Simulation summary

We ran MACE-MPA-0+D3(BJ) (machine-learned potential) on HgF in I4/mmm and found that its cell volume (8 atoms) is 158.5 Å³. We ran DFT-PBEsol on rubidium potassium thallium sulfide (RbKTl2S2) in Pm and found that its conventional cell volume is 192.6 Å³ and its number of formula units Z is 1. When ruthenium indium oxide (RuInO4) in P21/c is calculated with DFT-PBEsol (remark: doubtful), the volume of the unit cell (12 atoms) is 139.0 Å³. When thallium lutetium magnesium sulfide (TlLuMg3S5) in P2/m is calculated with r²SCAN+rVV10, the cell volume is 810.0 Å³ and the number of formula units Z is 4. We ran DFT-r2SCAN on sodium hafnium oxide (NaHf3O6) in Cm and found that its volume of the unit cell (20 atoms) is 248.0 Å³. When La2Ga2As in R-3m is calculated with r²SCAN+rVV10, the cell volume V (hexagonal axes, 15 atoms) is 388.5 Å³ and the volume per atom is 25.90 Å³. We ran DFT-r2SCAN on KNaTiF6 in F-43m and found that its unit cell volume (36 atoms) is 559.4 Å³ and its volume per atom is 15.54 Å³. When In4AsPN2 in P-42m is calculated with vdW-DF-cx, the volume of the unit cell is 170.4 Å³ and the number of atoms in the cell is 8. We ran DFT-r2SCAN on copper mercury tin telluride (Cu2HgSnTe4) in I-42m and found that its volume of the unit cell is 484.3 Å³, its number of formula units Z is 2 and its volume per atom is 30.27 Å³. We ran MACE-MPA-0 (machine-learned potential) on intermetallic Au3Ag3Sn2 in Pmm2 and found that its cell volume is 156.5 Å³, its number of formula units Z is 1 and its volume per atom is 19.56 Å³. When intermetallic NbW2Mo in Imm2 is calculated with PET-OMAD-S (machine-learned potential), the unit cell volume is 128.1 Å³, the number of formula units Z is 2 and the volume per atom is 16.01 Å³. We ran PET-MAD-S 1.6 (machine-learned potential) on rubidium potassium magnesium hydride (RbKMgH4) in I4mm and found that its conventional cell volume (14 atoms) is 228.3 Å³. When lanthanum aluminum molybdenum oxide (La2AlMoO6) in P21/c is calculated with r²SCAN+U, the unit cell volume (20 atoms) is 244.6 Å³ and the volume per atom is 12.23 Å³. When yttrium aluminum nitride (YAl4N5) in C2/m is calculated with DFT-PBEsol, the volume of the unit cell (20 atoms) is 193.6 Å³ and the volume per atom is 9.680 Å³. We ran GAM on Al2PN in P4/mmm and found that its cell volume V (Z = 1) is 48.71 Å³ and its volume per atom is 12.18 Å³. When calcium thallium oxide (CaTlO3) in Pm-3m is calculated with DFT-r2SCAN, the unit-cell volume is 73.48 Å³ and the number of atoms in the cell is 5. When nine-layer rhombohedral barium ruthenate is calculated with DFT-PBE, the volume of the conventional unit cell (hexagonal axes) is 634.0 Å³ and the number of atoms in the cell is 45. We ran rVV10 on GaHgSSe in R3m and found that its unit cell volume (hexagonal axes, 24 atoms) is 601.8 Å³. We ran MACE-MPA-0 (machine-learned potential) on iron nickel palladium boride (Fe4Ni3PdB8) in Cm and found that its cell volume V (32 atoms) is 263.6 Å³ and its volume per atom is 8.236 Å³. When AgCuI2 in P-4m2 is calculated with r²SCAN+D4, the volume of the unit cell is 122.6 Å³ and the number of atoms in the cell is 4. When TiSn3S4Se4 in P-3m1 is calculated with rev-vdW-DF2, the volume of the conventional unit cell (Z = 1) is 284.3 Å³. When intermetallic IrGa2 in C2/m is calculated with PET-OMAD-S (machine-learned potential), the unit cell volume is 181.8 Å³, the number of atoms in the cell is 12 and the volume per atom is 15.15 Å³. When Ba4B11O20F in Cmc21 is calculated with B3LYP, the unit cell volume is 1816 Å³ and the number of formula units Z is 4. We ran vdW-DF3-opt2 on SrTi2Ir3 in P4/mmm and found that its volume of the conventional unit cell (Z = 1) is 103.2 Å³ and its volume per atom is 17.20 Å³. When TiHf4SSe9 in P3m1 is calculated with vdW-DF3-opt1, the unit cell volume (15 atoms) is 355.0 Å³ and the volume per atom is 23.67 Å³. We ran DFT-PBEsol on barium magnesium rhodium oxide (Ba2MgRhO6) in Fm-3m (remark: not the ground state) and found that its unit-cell volume is 512.3 Å³ and its number of atoms in the cell is 40. We ran DFT-r2SCAN on intermetallic MnFe2Ga3 in P4/mmm and found that its unit cell volume is 79.50 Å³, its number of formula units Z is 1 and its volume per atom is 13.25 Å³. We ran DFT-r2SCAN on Ba8O15 in I4mm and found that its volume of the unit cell is 789.8 Å³ and its number of atoms in the cell is 46. We ran DFT-PBEsol on strontium gold arsenide (Sr2AuAs) in Fm-3m and found that its cell volume V is 424.8 Å³, its number of atoms in the cell is 16 and its volume per atom is 26.55 Å³. We ran optB86b-vdW on intermetallic Pt4Zn3Ga in Pmmm and found that its cell volume (16 atoms) is 230.9 Å³ and its volume per atom is 14.43 Å³. We ran PET-OMat-S (machine-learned potential) on FeO in Fm-3m and found that its unit cell volume is 84.74 Å³ and its number of formula units Z is 4. When MnPd in Cmmm is calculated with DFT-HSE06 (remark: not the ground state; doubtful: it relaxed to a cell whose proportions differ from the given one's by over 8%), the cell volume is 188.5 Å³ and the number of formula units Z is 6.